At the DFT (r2SCAN) level, NaC₆H₃O₄N₂·2H₂O (P1̄, no. 2) shows a volume of the conventional unit cell (Z = 2) of 444.0 Å³ and a volume per atom of 10.09 Å³. According to DFT (r2SCAN), KZn₂O(BO₃) (R3, no. 146) has a unit cell volume (hexagonal axes) of 341.3 Å³ and a number of atoms in the cell of 24. According to rev-vdW-DF2, PtS-type PtO has a cell volume V of 52.08 Å³, a number of atoms in the cell of 4 and a volume per atom of 13.02 Å³. According to DFT (PBEsol), TiNbRuAl₂ (I4mm, no. 107) has a unit cell volume (10 atoms) of 152.3 Å³ and a volume per atom of 15.23 Å³. According to DFT (PBEsol), ZrGe₃O₈ (Cm, no. 8) has a conventional cell volume (24 atoms) of 275.8 Å³. According to DFT (r2SCAN), ScGa₂RhO₆ (R3̄m, no. 166) has a unit cell volume (hexagonal axes) of 323.1 Å³ and a number of formula units Z of 3. At the HSE06+D3 level, BeSe (P-3m1) shows a volume of the unit cell (4 atoms) of 73.59 Å³. At the DFT-LDA level, Al₃NPSb (P3m1, no. 156) shows a cell volume V (6 atoms) of 112.4 Å³ and a volume per atom of 18.74 Å³. According to DFT (PBEsol), MgCd₃SeTe₃ (P3m1, no. 156) has a unit cell volume (8 atoms) of 259.3 Å³ and a volume per atom of 32.41 Å³. According to DFT (r2SCAN), K2Pd3O6 (P-1) has a volume of the conventional unit cell (Z = 1) of 156.5 Å³ and a volume per atom of 14.23 Å³. At the DFT (PBEsol) level, CoS (P42/mmc) shows a volume of the unit cell of 55.41 Å³ and a number of atoms in the cell of 4. According to r2SCAN+rVV10, MoPt₃P₅ (P2₁/c, no. 14) has a conventional cell volume (72 atoms) of 1102 Å³. At the SCAN level, ZrNb₂ON₄ (Cmc2₁, no. 36) shows a cell volume V (32 atoms) of 424.3 Å³ and a volume per atom of 13.26 Å³. At the DFT (r2SCAN) level, La₂Fe₃B₅ (C2, no. 5) shows a volume of the unit cell of 260.8 Å³ and a number of formula units Z of 2. According to hybrid DFT (HSE06), VTl₂F₄ (I4/mmm, no. 139) has a unit-cell volume of 248.6 Å³, a number of formula units Z of 2 and a volume per atom of 17.76 Å³. According to PBE+D3(BJ), SnPtS₄ (P2/m, no. 10) has a unit cell volume of 120.2 Å³ and a number of atoms in the cell of 6.